Simulation summary

[r²SCAN+rVV10] NiAs-type CoSb (P63/mmc): highest magnetic moment on any atom = 0.65 μ_B, μ_0M = 0.00 T, magnitude of the spin polarisation of the Fermi-level density of states = 0.00 %, energy of the lowest non-ferromagnetic order relative to the ferromagnetic state = -10 meV per magnetic atom
[DFT (r2SCAN)] Gd2HgS4 (Fd-3m) (remark: the magnetic order is undecided): highest magnetic moment on any atom = 6.96 μ_B, μ_0M = 0.00 T, energy of the lowest non-ferromagnetic order relative to the ferromagnetic state = -2 meV per magnetic atom